crystal  symmetry  method  formation energy [eV/atom]
C4H14Br2N2  P21/c  r2SCAN+rVV10  -0.35